| formula | space group | system | theory | remark | result | experiment |
|---|---|---|---|---|---|---|
| trigonal Al5InAs3Sb3 | P3m1 | - | HSE | - | minimum optical phonon frequency ω_min at the Γ point (imaginary modes negative) 35.11 cm^-1 | - |
| FrInS2 | C2/c | - | HSE | doubtful: it relaxed to a cell whose proportions differ from the given one's by over 8% | electron band mass 0.30 m_0 | - |
| trigonal Zr2Hf3SSe9 | P3m1 | - | rVV10 | without LO-TO splitting | highest phonon wavenumber at q = 0 (without LO–TO splitting) 286 cm^-1 | - |
| zinc-blende GaN | F-43m | ε_[110] = +0.8%, uniaxial | mTASK | - | orientationally averaged effective hole mass (harmonic average) 0.371 m_0 | unstrained GaN (wurtzite, P63mc): hole mass 0.8 m_e |